triclinic H2O12S3Th in P-1, no. 2 | r2SCAN meta-GGA | single-crystal elastic constant C24: 0.7 GPa | single-crystal elastic constant C25: 4.1 GPa | single-crystal elastic constant C26: -7.9 GPa | single-crystal elastic constant C34: 9.6 GPa | single-crystal elastic constant C35: 4.3 GPa | single-crystal elastic constant C36: -5.1 GPa
rhombohedral lithium thulium yttrium selenide Li4TmY3Se8 in R-3m, no. 166 | r2SCAN meta-GGA | energy separation ΔE to the next valence band: 0.02 eV
tetragonal yttrium nickel gold silicide YNiAuSi2 in I-4m2, no. 119 | r2SCAN meta-GGA | CIELAB lightness L*: 71 | a* (CIELAB colour): 3 | CIE 1976 b* coordinate: -3 | chroma in the CIE L*a*b* colour space: 4
Ba4ZrO6 in R-3c | r2SCAN meta-GGA | frequency of the highest phonon mode: 576 cm⁻¹ | mean phonon frequency: 228 cm⁻¹ | Debye temperature ΘD based on the mean phonon frequency ⟨ω⟩: 438 K | largest phonon DOS gap: 45 cm⁻¹ | zero-point energy: 42.5 meV/atom | constant-volume specific heat capacity at 298 K: 0.328 J/g·K
triclinic lead tungsten fluoride Pb2WF8 in P-1, no. 2 | r²SCAN+U+rVV10 shifted to the HSE06 gap | n∞: 1.83 | optical permittivity ε_opt: 3.36 | n at 589 nm: 1.88 | Δn(λ → ∞): 0.035 | birefringence at 589 nm: 0.043 | direct absorption edge (α = 1 μm⁻¹): 3.34 eV
orthorhombic LaNi2Sn intermetallic in Pmma, no. 51 | r2SCAN meta-GGA | imaginary part of the interband dielectric function at 0.5 eV: 83 | imaginary part of the interband dielectric function at 0.75 eV: 52 | imaginary part of the interband dielectric function at 1 eV: 35 | imaginary part of the interband dielectric function at 1.25 eV: 25 | imaginary part of the interband dielectric function at 1.5 eV: 19 | imaginary part of the interband dielectric function at 2 eV: 16
orthorhombic scandium gallium sulfide Sc3GaS in Pnma, no. 62 | r2SCAN meta-GGA | electronic density of states at the Fermi level N(EF): 0.51 per eV per atom
tetragonal barium magnesium germanide BaMgGe in P4/nmm, no. 129 | r2SCAN meta-GGA | Bader volume averaged over Ba sites: 31.3 Å3 | Bader volume averaged over Mg sites: 7.8 Å3 | Bader volume averaged over Ge sites: 47.2 Å3